Task: estimate the LDA result for TlAsSe2 [P21/c].
Answer: conventional cell volume 1601 Å³, number of formula units Z 16 and volume per atom 25.01 Å³

Q: What does SevenNet-l3i5+D3(BJ) (machine-learned potential) give for KRbCdZn$_2$Se$_4$ [Cm, monoclinic]?
A: The unit cell volume (Z = 2) is 470.8 Å³ and the volume per atom is 26.16 Å³.

Task: estimate the r²SCAN result for Cu3Au-type MnNi$_3$.
Answer: cell volume V 44.64 Å³ and number of atoms in the cell 4

Q: What does r²SCAN give for intermetallic MnPd$_3$In [C2/c, monoclinic]?
A: The volume of the conventional unit cell (Z = 4) is 318.0 Å³.

Q: What does GGA-PBE give for the lead scandium tantalum sulfide Pb$_2$ScTaS$_6$ [C2/m, monoclinic]?
A: The unit-cell volume is 462.5 Å³ and the number of atoms in the cell is 20.

Task: estimate the PBE+U result for the iron manganese oxide Fe$_2$MnO$_5$ [Cmcm, orthorhombic].
Answer: unit cell volume 369.3 Å³, number of formula units Z 4 and volume per atom 11.54 Å³

Task: estimate the MACE-MPA-0 (machine-learned potential) result for orthorhombic KNbO$_3$.
Answer: volume of the conventional unit cell 137.5 Å³, number of formula units Z 2 and volume per atom 13.75 Å³

Task: estimate the GGA-PBEsol result for the rubidium beryllium arsenide RbBe$_4$As$_3$ [P4/mmm, tetragonal].
Answer: cell volume V (Z = 1) 141.4 Å³

Task: estimate the GGA-PBEsol result for the strontium indium vanadium oxide Sr$_2$InVO$_6$ [P4/mmm, tetragonal].
Answer: volume of the unit cell 127.3 Å³ and number of formula units Z 1

Q: What does r²SCAN give for the strontium copper silicide SrCuSi [P6$_3$/mmc, hexagonal]?
A: The unit cell volume is 135.7 Å³ and the number of formula units Z is 2.

Task: estimate the GGA-PBEsol result for the copper tin bismuth antimonide Cu$_6$Sn$_2$BiSb [P-6m2, hexagonal].
Answer: unit cell volume (Z = 1) 178.8 Å³

Task: estimate the GGA-PBEsol result for the titanium tantalum gallium carbide Ti$_3$TaGa$_2$C$_2$ [P3m1, trigonal].
Answer: unit cell volume (Z = 1) 107.8 Å³

Task: estimate the r²SCAN result for intermetallic SrZn$_2$ [P4/nmm, tetragonal].
Answer: cell volume 148.1 Å³ and number of formula units Z 2

Q: What does r²SCAN give for the barium calcium copper silicide BaCaCu$_2$Si$_2$ [P-3m1, trigonal]?
A: The unit-cell volume (6 atoms) is 134.8 Å³.

Q: What does r2SCAN+rVV10 give for Sr2CuO4 [I4/mmm]?
A: The unit-cell volume is 179.8 Å³ and the number of formula units Z is 2.

Task: estimate the HSE06 result for Rb$_2$NaLiZn$_2$Se$_4$ [C222, orthorhombic].
Answer: volume of the conventional unit cell (20 atoms) 522.6 Å³

Q: What does r²SCAN give for the potassium copper zirconium sulfide KCuZrS$_3$ [Cmcm, orthorhombic]?
A: The unit-cell volume is 518.9 Å³, the number of formula units Z is 4 and the volume per atom is 21.62 Å³.

Q: What does HSE06 give for Y$_4$SeS$_7$ [P1, triclinic]?
A: The volume of the conventional unit cell is 279.3 Å³, the number of formula units Z is 1 and the volume per atom is 23.28 Å³.

Q: What does r2SCAN+D4 give for LaBiO$_2$Te [I4mm, tetragonal]?
A: The unit cell volume is 210.8 Å³ and the number of atoms in the cell is 10.

Q: What does r2SCAN0 give for BaFe12O19 [P63/mmc]?
A: The cell volume V (64 atoms) is 687.4 Å³ and the volume per atom is 10.74 Å³.

Task: estimate the PET-OMat-S (machine-learned potential) result for FeGeSi [Ima2, orthorhombic].
Answer: unit-cell volume 161.5 Å³, number of atoms in the cell 12 and volume per atom 13.46 Å³

Q: What does r2SCAN+rVV10 give for Mg$_3$IBr$_5$ [P31m, trigonal]?
A: The unit cell volume (Z = 1) is 252.8 Å³ and the volume per atom is 28.09 Å³.

Q: What does r2SCAN+rVV10 give for ScGeBi$_3$Se$_7$ [P3m1, trigonal]?
A: The conventional cell volume is 323.2 Å³, the number of atoms in the cell is 12 and the volume per atom is 26.93 Å³.

Task: estimate the HSEsol result for MgCdGe$_2$P$_4$ [I-4, tetragonal].
Answer: unit-cell volume 347.7 Å³, number of atoms in the cell 16 and volume per atom 21.73 Å³